First-principles data

With r²SCAN, we obtain for WC-type RuB an energy of formation of -0.36 eV per atom.

Calculations on Cr8P5 (No. 38) with r²SCAN yield an energy of formation of -0.44 eV per atom.

Calculations on ScCu2 (I4/mmm) with GGA-PBEsol yield an energy of formation of -0.25 eV per atom.

With r²SCAN, we obtain for pyrochlore Ru2In2O7 an energy of formation of -1.44 eV per atom.